Simulation summary

Formula & Space group & Functional & Result \\
\hline
γ-AlTi & P4/mmm, no. 123 & EAM (force field) & cell volume 34.78 Å³; number of atoms in the cell 2; volume per atom 17.39 Å³ \\
AgCuAl & P3m1 & PBEsol & volume of the unit cell 43.82 Å³; number of atoms in the cell 3 \\
Au$_4$Ti & I4/m, no. 87 & BEEF-vdW & conventional cell volume 178.1 Å³; number of atoms in the cell 10; volume per atom 17.81 Å³ \\
In$_3$B$_2$AsSb$_4$ & R3m, no. 160 & HSE06 & cell volume (hexagonal axes, Z = 3) 796.8 Å³; volume per atom 26.56 Å³ \\
CuAl & P4/nmm, no. 129 & PBEsol & unit cell volume (4 atoms) 53.03 Å³; volume per atom 13.26 Å³ \\
SnCu$_3$ & P6$_3$/mmc, no. 194 & MACE-MPA-0 (machine-learned potential) & volume of the conventional unit cell (8 atoms) 116.0 Å³ \\
ordered AlTe$_{0.5}$Se$_{0.5}$ & P3m1, no. 156 & rev-vdW-DF2 & unit cell volume 224.8 Å³; number of atoms in the cell 8; volume per atom 28.10 Å³ \\
Ni$_2$RhBa$_2$ & R$\bar{3}$m, no. 166 & PBEsol & unit cell volume (hexagonal axes) 427.3 Å³; number of atoms in the cell 15; volume per atom 28.49 Å³ \\